ordered Hf0.5Zr0.5O2 (Pc, monoclinic), (Ga_{Hf}–Sr_{Hf}) defect complex, compositionally ordered alloy by HSE06 (remark: the host may rearrange around Ga_Hf–Sr_Hf(-1)) → binding energy of the complex (energy released on pairing) for (Ga_{Hf}-Sr_{Hf})[-] from Ga_{Hf}[-] + Sr_{Hf}[0] 1.31 eV
monoclinic O2Zr (P21/c, monoclinic), (Cl_{O}–Hf_{Zr}) defect complex by HSE06 (remark: Cl_O–Hf_Zr(+3) has rearranged away from the named sites; the host may rearrange around Cl_O–Hf_Zr(+3); the host may rearrange around Cl_O(+3)) → binding energy of the complex (energy released on pairing) for (Cl_{O}-Hf_{Zr})[3+] from Cl_{O}[3+] + Hf_{Zr}[0] 0.01 eV
4H-SiC (P63mc), Sc on Si's site next to interstitial F by r2SCAN → binding energy of the complex (energy released on pairing) for (Sc_{Si}-F_{i})[+] from Sc_{Si}[0] + F_{i}[+] 1.38 eV, binding energy of the complex (energy released on pairing) for (Sc_{Si}-F_{i})[0] from Sc_{Si}[-] + F_{i}[+] 1.44 eV, binding energy of the complex (energy released on pairing) for (Sc_{Si}-F_{i})[2-] from Sc_{Si}[-] + F_{i}[-] 0.18 eV
alpha-quartz GeO2 (P3121), N on O's site next to a vacancy of O by HSE06 (remark: N_O–v_O(+1) has rearranged away from the named sites) → binding energy of the complex (energy released on pairing) for (N_{O}-V_{O})[+] from N_{O}[0] + V_{O}[+] 2.84 eV